Computed values

HSE06@PBE gives ordered Ge0.5Si0.5O2 (C222_1) a theoretical width of the largest electronic gap close to EF of 6.317 eV and a theoretical energy separation between the highest filled and lowest empty states of 6.317 eV.

DFT (r2SCAN) predicts that CaThF6 (Pmma) has a ρ of 6.37 g/cc, a decomposition energy ΔEd (compound minus competing phases) of -5 meV per atom and a cohesive energy of 6.03 eV atom⁻¹.

When BP (F-43m) is measured, the formation enthalpy is -115.5 kJ/mol (cubic, 298 K). DFT (r2SCAN) gives cubic BP an E_f of -0.5 eV atom⁻¹.

DFT (r2SCAN) predicts that PbS2 (I4/mcm) has a mh* along the heaviest direction of 0.25 mₑ, a splitting between the top two valence bands at the VBM of 0.42 eV, a minimum energy separation to the next conduction band for states near the CBM of 1.44 eV, a minimum energy spacing between the highest and second-highest valence bands near the band edge of 0.33 eV, a magnitude of the exchange splitting of the conduction band edge of 0.00 eV and a depth of the highest opposite-spin valence state below the valence band maximum of 0.00 eV.

DFT (PBE) gives fcc La (Fm-3m) (remark: doubtful) a DOS near EF (about ±0.2 eV) of 1.937 states/eV per atom and a mean magnitude of the group velocity on the Fermi surface of 3.857 10⁵ m/s.

r²SCAN+rVV10 predicts that Y2ZnSe4 (Fd-3m) has an E_f of -1.8 eV atom⁻¹.

PET-OMAD-S (machine-learned potential) gives Al3PAs2 (I-4m2) (remark: without LO-TO splitting) a highest Γ-point phonon frequency of 419 cm^-1.

DFT (r2SCAN) gives CsRbLi2Si4 (Imma) a ρ of 2.41 g/cc and a cohesive energy of 3.06 eV atom⁻¹.

PW91 gives MgCd2Se3 (P3m1) a theoretical minimum direct band gap of 1.072 eV.

DFT (r2SCAN) predicts that LiEu2Cd (I4/mmm) has a shear modulus of 14.5 GPa and an E-modulus of 36 GPa.

DFT (r2SCAN) gives YPtAs (P-62m) a ρ of 10.27 g/cc, a decomposition energy ΔEd (compound minus competing phases) of 110 meV per atom, a cohesive energy of 5.49 eV atom⁻¹ and a DOS at the Fermi level of 0.07 per eV per atom.

DFT (r2SCAN) gives Rb2CaF4 (I4/mmm) a net magnetization of 0.0 μ_B/atom.

DFT (PBEsol) predicts that ScCuSn (F-43m) has an elastic stiffness coefficient c44 of 59.49 GPa, a ν_VRH of 0.246, a polycrystalline longitudinal sound velocity of 5.156 km s⁻¹, a transverse wave speed cT in a polycrystalline solid of 2.994 km s⁻¹ and a θD from elastic constants of 368.1 K.

r²SCAN+rVV10 gives ZrNb2O6F2 (Cm) a theoretical energy gap of 2.3 eV.

DFT (r2SCAN) gives La3Ag4Sn4 (Immm) an E_f of -0.6 eV atom⁻¹.

DFT (r2SCAN) gives Sc5S6 (C2/m) a ρ of 3.30 g/cc, a decomposition energy ΔEd (compound minus competing phases) of -31 meV per atom and a DOS at the Fermi level of 0.43 per eV per atom.

DFT (r2SCAN) predicts that ThNb2N4 (C2/m) has a net magnetization of 0.0 μ_B/atom.

As measured, Ti2InC (P63/mmc) has a resistivity of 20 μΩ cm (300 K). DFT (PBEsol) predicts that Ti2InC (P63/mmc) has a bulk resistivity at room temperature of 11 μΩ·cm.

DFT (r2SCAN) gives Cs2AgGaF6 (R-3m) a ρ of 5.14 g/cc, a decomposition energy ΔEd (compound minus competing phases) of 8 meV per atom and a cohesive energy of 3.93 eV atom⁻¹.

RPBE predicts that AlB2-type TiB2 (-1.5% equibiaxial strain in (0001)) has a ρλ along the c-axis of 26.59 10⁻¹⁶ Ω m², a strain energy of 8.307 meV per atom and an average in-plane stress (tensile positive) of -10.32 GPa.

DD-RSH-CAM with spin-orbit coupling gives Na6BiH2Br (P4/mmm) a theoretical energy gap of 1.2 eV.

DFT (PBEsol) gives ScMoB3 (Cmcm) an E_f of -0.8 eV atom⁻¹.

r²SCAN+rVV10 predicts that Tl2PbBr4 (Pbam) has a shear modulus of 7 GPa and an E-modulus of 18.8 GPa.

In experiments on unstrained CaTe (B1, Fm-3m), the density is 4.33 g/cm³. DFT (PBEsol) predicts that rock-salt CaTe (Fm-3m) (+2% biaxial strain in the (001) plane) has a ρ of 4.322 g/cc, a ⟨dNN⟩ of 3.128 angstrom, a shortest Te–neighbor distance in the first coordination shell of 3.128 angstrom, a maximum first-shell Te–neighbour separation r_max of 3.209 angstrom and an ε⊥ (normal to the (001) plane) of -0.566 %.

DFT (PBEsol) predicts that rocksalt MgSe (Fm-3m) has a Voigt–Reuss–Hill shear modulus of 44.38 GPa, a modulus of elasticity (Hill average) of 108.5 GPa, an elastic stiffness coefficient c11 of 127.3 GPa, an elastic stiffness coefficient c12 of 33.97 GPa and an elastic stiffness coefficient c44 of 42.92 GPa.

DFT (r2SCAN) predicts that ordered Ga0.5Al0.5Sb (P3m1) has a ρ of 4.84 g/cc, a decomposition energy ΔEd (compound minus competing phases) of 12 meV per atom and a cohesive energy of 3.12 eV atom⁻¹.

r²SCAN+rVV10 gives Hf3InH2 (Ama2) a mean atomic volume of 15 A^3/atom.

DFT (r2SCAN) predicts that IrCu2 (I4/mmm) has a basal-plane resistivity scaling figure of merit (ρ0λ) of 5.322 10⁻¹⁶ Ω m² and a ρλ along the c-axis of 18.17 10⁻¹⁶ Ω m².

r²SCAN+rVV10 predicts that W2O3SBr4 (Cm) has a ρ of 5.11 g/cc, a decomposition energy ΔEd (compound minus competing phases) of 82 meV per atom and a cohesive energy of 4.68 eV atom⁻¹.

As measured, HgCl (I4/mmm) has a density of 7.15 g/cm³ (calomel, tetragonal) and a cohesive energy of 631.21 kJ/mol for Hg2Cl2 (enthalpy of atomisation at 298.15 K). r²SCAN+rVV10 gives HgCl (I4/mmm) a ρ of 7.32 g/cc, a decomposition energy ΔEd (compound minus competing phases) of -86 meV per atom and a cohesive energy of 1.77 eV atom⁻¹.

DFT (r2SCAN) gives Ni5SiB2 (I4/mcm) a flat-surface absorptance averaged over the solar spectrum of 40 %, a localized surface plasmon resonance quality factor −ε1/ε2 at 633 nm of 0.20, a R at 633 nm of 57 %, a visible light transmission (VLT) at 10 nm film thickness of 27 %, a polarised reflectance contrast ΔR at 633 nm of 2 points and a ratio of the two largest principal plasma energies (smaller/larger) of 1.

DFT (r2SCAN) gives Mg6SbP2 (Immm) an E_f of -0.3 eV atom⁻¹.